{"formula": "SrPtGa3", "sg": "I4mm, no. 107", "xc": "AM05", "unit cell volume (10 atoms) [Å³]": 201.4}
{"formula": "CdFeRh4Al2", "sg": "P4/mmm, no. 123", "xc": "MACE-MPA-0 (machine-learned potential)", "unit cell volume [Å³]": 115.6, "number of atoms in the cell": 8}
{"formula": "Tl4As", "sg": "P4/nbm, no. 125", "xc": "r2SCAN+rVV10", "unit cell volume [Å³]": 296.0, "number of atoms in the cell": 10}
{"formula": "Sr4ZnO5", "sg": "I4/mmm", "xc": "rigid-ion Morse (force field)", "unit cell volume [Å³]": 315.4, "number of formula units Z": 2}
{"formula": "Ba2InBi5", "sg": "I4mm, no. 107", "xc": "PET-OMat-S (machine-learned potential)", "unit cell volume [Å³]": 557.9, "number of formula units Z": 2}
{"formula": "SrTi3O7", "sg": "P2_1/m, no. 11", "xc": "HSE06 hybrid DFT", "unit cell volume [Å³]": 266.9, "number of formula units Z": 2}
{"formula": "Y3CF5", "sg": "P-62m, no. 189", "xc": "PET-OMAD-S (machine-learned potential)", "unit cell volume [Å³]": 127.7, "number of formula units Z": 1, "volume per atom [Å³]": 14.19}
{"formula": "rock-salt chromium monocarbide", "xc": "PET-OMat-S (machine-learned potential)", "unit cell volume [Å³]": 67.39, "number of atoms in the cell": 8}
{"formula": "InHf3Bi5", "sg": "P6/mmm, no. 191", "xc": "r2SCAN meta-GGA", "unit cell volume (Z = 1) [Å³]": 283.4}
{"formula": "Ti2In3", "sg": "P4/m, no. 83", "xc": "DFT (PBEsol)", "unit cell volume (10 atoms) [Å³]": 192.4}
{"formula": "lead zirconate", "sg": "Ima2, no. 46", "xc": "r2SCAN meta-GGA", "unit cell volume [Å³]": 308.6, "number of formula units Z": 4}
{"formula": "anti-Ruddlesden-Popper Ca4Sb2O", "sg": "I4/mmm", "xc": "HSE06 hybrid DFT", "unit cell volume [Å³]": 358.4, "number of formula units Z": 2, "volume per atom [Å³]": 25.60}
{"formula": "Sc2NiS", "sg": "Cmcm, no. 63", "xc": "r2SCAN+rVV10", "unit cell volume (16 atoms) [Å³]": 272.2}
{"formula": "Tm3Cu4Ge4", "sg": "Immm, no. 71", "xc": "r2SCAN meta-GGA", "unit cell volume (Z = 2) [Å³]": 371.4}
{"formula": "Ag6NiRh2Au3", "sg": "Cmmm", "xc": "PET-OMat-S (machine-learned potential)", "unit cell volume [Å³]": 398.6, "number of formula units Z": 2}
{"formula": "InGaSe3", "sg": "Cmc21", "xc": "PET-OMat-S+D3(BJ) (machine-learned potential)", "unit cell volume (Z = 4) [Å³]": 511.4}
{"formula": "Sc3Ge10SbTe16", "sg": "P-1, no. 2", "xc": "r2SCAN+rVV10", "unit cell volume [Å³]": 847.2, "number of atoms in the cell": 30}
{"formula": "BeMg2Te3", "sg": "Cmc2_1, no. 36", "xc": "PET-OMAD-S+D3(BJ) (machine-learned potential)", "unit cell volume (24 atoms) [Å³]": 672.5}
{"formula": "BaLaPd2P2", "sg": "P-3m1, no. 164", "xc": "HSEsol+SOC", "unit cell volume (Z = 1) [Å³]": 131.7, "volume per atom [Å³]": 21.95}
{"formula": "NaLaNb2O7", "sg": "I-4m2, no. 119", "xc": "r2SCAN meta-GGA", "unit cell volume [Å³]": 322.7, "number of formula units Z": 2, "volume per atom [Å³]": 14.67}
{"formula": "VWSi4", "sg": "C2/m", "xc": "SevenNet-0 (machine-learned potential)", "unit cell volume (12 atoms) [Å³]": 159.6, "volume per atom [Å³]": 13.30}
{"formula": "V2Si", "sg": "I4/mcm, no. 140", "xc": "r2SCAN meta-GGA", "unit cell volume (12 atoms) [Å³]": 157.5, "volume per atom [Å³]": 13.12}
{"formula": "Li2CoMnO4", "sg": "P2/m", "xc": "r2SCAN+U", "unit cell volume (8 atoms) [Å³]": 70.16}
{"formula": "SrPdSn", "sg": "C2/m, no. 12", "xc": "r2SCAN meta-GGA", "unit cell volume (Z = 4) [Å³]": 320.4, "volume per atom [Å³]": 26.70}